Calculated properties

| Crystal | Space group | Functional | Convex hull distance ΔE_hull [meV atom⁻¹] | Cohesive energy [eV/atom] | DOS(EF) [per eV per atom] | Unrenormalised electronic heat capacity coefficient [mJ/(mol K²)] | Volumetric mass density [g/cm3] |
|---|---|---|---|---|---|---|---|
| Ca2RhPd3As4 | P-4m2 | r2SCAN | 82 | 4.11 | 0.57 | 13.4 | 7.08 |